DFT results

## YNiZn4 in Pmma
r2SCAN meta-GGA results
unscreened Drude plasma energy: 4.18 eV
smallest eigenvalue of the unscreened plasma frequency tensor: 2.80 eV
lowest volume plasmon energy E_p: 13.47 eV
−Re(ε)/Im(ε) at a wavelength of 633 nm: 0.18
total solar absorptance of an opaque surface: 37 %
light transmittance τ_v of a 10 nm layer: 26 %

## Y2TaRu3 in Cmmm
r2SCAN meta-GGA results
unscreened Drude plasma energy: 4.72 eV
smallest eigenvalue of the unscreened plasma frequency tensor: 4.59 eV
lowest volume plasmon energy E_p: 12.08 eV
total solar absorptance of an opaque surface: 45 %
light transmittance τ_v of a 10 nm layer: 25 %
hyperbolic bandwidth: 0.00 eV

## Pd3Pt3B2 in Cmcm
r2SCAN meta-GGA results
unscreened Drude plasma energy: 5.14 eV
smallest eigenvalue of the unscreened plasma frequency tensor: 4.39 eV
lowest volume plasmon energy E_p: 22.48 eV
−Re(ε)/Im(ε) at a wavelength of 633 nm: 0.21
total solar absorptance of an opaque surface: 38 %
light transmittance τ_v of a 10 nm layer: 27 %

## ordered LaSn2.5Ge0.5 in I4mm
r2SCAN meta-GGA results
unscreened Drude plasma energy: 3.68 eV
smallest eigenvalue of the unscreened plasma frequency tensor: 3.06 eV
lowest volume plasmon energy E_p: 13.60 eV
−Re(ε)/Im(ε) at a wavelength of 633 nm: 0.46
total solar absorptance of an opaque surface: 28 %
light transmittance τ_v of a 10 nm layer: 18 %

## niobium dioxide in I4_1/amd
r2SCAN meta-GGA results
unscreened Drude plasma energy: 5.03 eV
smallest eigenvalue of the unscreened plasma frequency tensor: 2.02 eV
lowest volume plasmon energy E_p: 2.66 eV
photon-energy span of the clear window above the plasmon: 1.28 eV
total solar absorptance of an opaque surface: 39 %
light transmittance τ_v of a 10 nm layer: 57 %

## Fe4NiPt4 in I4/mmm
r2SCAN meta-GGA results
unscreened Drude plasma energy: 5.32 eV
−Re(ε)/Im(ε) at a wavelength of 633 nm: 0.10
total solar absorptance of an opaque surface: 36 %
light transmittance τ_v of a 10 nm layer: 16 %
hyperbolic bandwidth: 0.00 eV
average imaginary part of the interband relative permittivity (800–2500 nm): 36

## SnBiAs2 in R-3m
r2SCAN+rVV10 results
unscreened Drude plasma energy: 7.55 eV
smallest eigenvalue of the unscreened plasma frequency tensor: 7.35 eV
lowest volume plasmon energy E_p: 16.39 eV
−Re(ε)/Im(ε) at a wavelength of 633 nm: 1.2
total solar absorptance of an opaque surface: 18 %
light transmittance τ_v of a 10 nm layer: 9 %

## Zr2Be2Cd in Cmmm
r2SCAN meta-GGA results
unscreened Drude plasma energy: 3.54 eV
smallest eigenvalue of the unscreened plasma frequency tensor: 2.08 eV
lowest volume plasmon energy E_p: 6.74 eV
total solar absorptance of an opaque surface: 44 %
light transmittance τ_v of a 10 nm layer: 25 %
hyperbolic bandwidth: 0.00 eV

## Ni2PtSn in Fm-3m
r2SCAN meta-GGA results
unscreened Drude plasma energy: 6.37 eV
lowest volume plasmon energy E_p: 13.85 eV
−Re(ε)/Im(ε) at a wavelength of 633 nm: 0.39
total solar absorptance of an opaque surface: 38 %
light transmittance τ_v of a 10 nm layer: 35 %
average imaginary part of the interband relative permittivity (800–2500 nm): 20

## SrMg5Ge2 in Immm
r2SCAN meta-GGA results
unscreened Drude plasma energy: 2.55 eV
smallest eigenvalue of the unscreened plasma frequency tensor: 2.20 eV
lowest volume plasmon energy E_p: 12.06 eV
total solar absorptance of an opaque surface: 46 %
light transmittance τ_v of a 10 nm layer: 16 %
hyperbolic bandwidth: 0.00 eV

## CaMg2Cu2Sn2 in R-3m
r2SCAN meta-GGA results
unscreened Drude plasma energy: 4.11 eV
smallest eigenvalue of the unscreened plasma frequency tensor: 3.39 eV
lowest volume plasmon energy E_p: 0.99 eV
photon-energy span of the clear window above the plasmon: 0.00 eV
total solar absorptance of an opaque surface: 51 %
light transmittance τ_v of a 10 nm layer: 23 %

## Ca2Ir4GaSi3 in P-4m2
r2SCAN meta-GGA results
unscreened Drude plasma energy: 4.06 eV
smallest eigenvalue of the unscreened plasma frequency tensor: 3.06 eV
lowest volume plasmon energy E_p: 19.03 eV
−Re(ε)/Im(ε) at a wavelength of 633 nm: 0.09
total solar absorptance of an opaque surface: 41 %
light transmittance τ_v of a 10 nm layer: 28 %

## Ca2Cu2Zn3 in C2/m
r2SCAN meta-GGA results
unscreened Drude plasma energy: 5.55 eV
smallest eigenvalue of the unscreened plasma frequency tensor: 4.10 eV
lowest volume plasmon energy E_p: 11.43 eV
−Re(ε)/Im(ε) at a wavelength of 633 nm: 1.3
total solar absorptance of an opaque surface: 28 %
light transmittance τ_v of a 10 nm layer: 42 %

## YIrAl4Si2 in P4/mmm
r2SCAN meta-GGA results
unscreened Drude plasma energy: 3.95 eV
smallest eigenvalue of the unscreened plasma frequency tensor: 3.25 eV
lowest volume plasmon energy E_p: 16.75 eV
−Re(ε)/Im(ε) at a wavelength of 633 nm: 0.02
total solar absorptance of an opaque surface: 42 %
light transmittance τ_v of a 10 nm layer: 21 %

## Co8PdS8 in Fm-3m
r2SCAN meta-GGA results
unscreened Drude plasma energy: 2.24 eV
lowest volume plasmon energy E_p: 22.77 eV
total solar absorptance of an opaque surface: 40 %
light transmittance τ_v of a 10 nm layer: 19 %
average imaginary part of the interband relative permittivity (800–2500 nm): 42

## CaZn2Sn2 in P4/nmm
r2SCAN meta-GGA results
unscreened Drude plasma energy: 4.73 eV
smallest eigenvalue of the unscreened plasma frequency tensor: 1.55 eV
lowest volume plasmon energy E_p: 12.43 eV
total solar absorptance of an opaque surface: 41 %
light transmittance τ_v of a 10 nm layer: 15 %
hyperbolic bandwidth: 0.64 eV